Task: estimate the r²SCAN result for Ca<sub>4</sub>Sr<sub>3</sub>Ba<sub>4</sub> (C2/m).
Answer: Ba 5d projected DOS at the Fermi level (states/eV per Ba atom) 1.03, Sr 4d projected DOS at the Fermi level (states/eV per Sr atom) 0.81 and Ca 3d projected DOS at the Fermi level (states/eV per Ca atom) 0.53